Computed values

compound  space group  method  result
PdZn2Al  P4/mmm  r²SCAN  principal component of the electric field gradient at the palladium site -1.53 ×10²¹ V/m²; EFG asymmetry parameter η at the Pd site 0.00; magnitude of the Pd quadrupole coupling constant 24.5 MHz; highest Pd NQR frequency 7.35 MHz; principal component of the electric field gradient at the zinc site 0.93 ×10²¹ V/m²; EFG asymmetry parameter η at the Zn site 0.65
Ca2Pt4AlSn3  P-4m2  r²SCAN  ħω_p (intraband, unscreened) 4.65 eV; smallest principal Drude plasma energy ħω_p 2.69 eV; lowest plasmon energy 12.83 eV; plasmonic FOM (−Re ε/Im ε) at 633 nm 1.0; total solar absorptance of an opaque surface 34 %; visible light transmittance of a 10 nm film 44 %